We ran r²SCAN on PdAg2 [C2/m, no. 12] and found that its permittivity at 633 nm (ε1) is -7.1 and its permittivity at 633 nm (ε2) is 15.